| Crystal | Symmetry | Functional | Result |
|---|---|---|---|
| NbNiSi | #62 | r²SCAN | free-carrier plasma energy without interband screening 2.66 eV; minimum principal-axis bare plasma energy ħω_p,min 2.26 eV; lowest plasmon energy 20.99 eV; solar energy absorption of an opaque layer 47 %; daylight transmission at 10 nm thickness 21 %; width of the photon-energy range with hyperbolic dispersion 0.00 eV |
| Sc$_{2}$Pt$_{4}$SnSi | #38 | r²SCAN | free-carrier plasma energy without interband screening 3.70 eV; minimum principal-axis bare plasma energy ħω_p,min 1.92 eV; lowest plasmon energy 13.16 eV; solar energy absorption of an opaque layer 49 %; daylight transmission at 10 nm thickness 23 %; width of the photon-energy range with hyperbolic dispersion 0.34 eV |
| Sr$_{2}$Au$_{2}$Bi$_{3}$ | #12 | r2SCAN+rVV10 | free-carrier plasma energy without interband screening 3.58 eV; minimum principal-axis bare plasma energy ħω_p,min 2.43 eV; lowest plasmon energy 11.07 eV; plasmonic FOM (−Re ε/Im ε) at 633 nm 0.26; solar energy absorption of an opaque layer 42 %; daylight transmission at 10 nm thickness 29 % |
| ScNiC$_{2}$ | #129 | r²SCAN | free-carrier plasma energy without interband screening 3.94 eV; lowest plasmon energy 14.05 eV; plasmonic FOM (−Re ε/Im ε) at 633 nm 0.05; solar energy absorption of an opaque layer 51 %; daylight transmission at 10 nm thickness 30 %; width of the photon-energy range with hyperbolic dispersion 0.00 eV |
| NbGe$_{2}$ | #180 | r²SCAN | free-carrier plasma energy without interband screening 3.41 eV; minimum principal-axis bare plasma energy ħω_p,min 3.25 eV; lowest plasmon energy 19.46 eV; solar energy absorption of an opaque layer 45 %; daylight transmission at 10 nm thickness 13 %; width of the photon-energy range with hyperbolic dispersion 0.00 eV |
| Y$_{3}$Pt$_{2}$Si$_{3}$ | #63 | r²SCAN | free-carrier plasma energy without interband screening 2.76 eV; minimum principal-axis bare plasma energy ħω_p,min 2.00 eV; lowest plasmon energy 15.84 eV; solar energy absorption of an opaque layer 51 %; daylight transmission at 10 nm thickness 31 %; width of the photon-energy range with hyperbolic dispersion 0.00 eV |
| LaMgPd$_{2}$Zn$_{2}$ | #164 | r²SCAN | free-carrier plasma energy without interband screening 4.71 eV; minimum principal-axis bare plasma energy ħω_p,min 3.58 eV; lowest plasmon energy 11.29 eV; plasmonic FOM (−Re ε/Im ε) at 633 nm 0.82; solar energy absorption of an opaque layer 34 %; daylight transmission at 10 nm thickness 37 % |
| YMg$_{5}$Ag$_{2}$ | #71 | r²SCAN | free-carrier plasma energy without interband screening 5.38 eV; minimum principal-axis bare plasma energy ħω_p,min 5.14 eV; lowest plasmon energy 10.28 eV; plasmonic FOM (−Re ε/Im ε) at 633 nm 0.72; solar energy absorption of an opaque layer 28 %; daylight transmission at 10 nm thickness 25 % |
| Zr$_{5}$H$_{8}$ | #87 | r²SCAN | free-carrier plasma energy without interband screening 3.35 eV; minimum principal-axis bare plasma energy ħω_p,min 3.20 eV; lowest plasmon energy 18.13 eV; plasmonic FOM (−Re ε/Im ε) at 633 nm 0.02; solar energy absorption of an opaque layer 47 %; daylight transmission at 10 nm thickness 31 % |
| Mg$_{3}$Pt$_{3}$CuZn$_{2}$ | #189 | r²SCAN | free-carrier plasma energy without interband screening 5.74 eV; minimum principal-axis bare plasma energy ħω_p,min 5.16 eV; lowest plasmon energy 14.44 eV; plasmonic FOM (−Re ε/Im ε) at 633 nm 0.60; solar energy absorption of an opaque layer 36 % |
| RhCuZn$_{2}$ | #225 | r²SCAN | free-carrier plasma energy without interband screening 7.17 eV; lowest plasmon energy 13.62 eV; plasmonic FOM (−Re ε/Im ε) at 633 nm 0.65; solar energy absorption of an opaque layer 32 %; daylight transmission at 10 nm thickness 37 %; avg. Im ε$_{inter}$ for λ from 800 to 2500 nm 15 |
| Au$_{3}$Cd | #139 | r²SCAN | free-carrier plasma energy without interband screening 7.55 eV; minimum principal-axis bare plasma energy ħω_p,min 6.57 eV; plasmonic FOM (−Re ε/Im ε) at 633 nm 2.8; solar energy absorption of an opaque layer 18 %; daylight transmission at 10 nm thickness 45 %; width of the photon-energy range with hyperbolic dispersion 0.00 eV |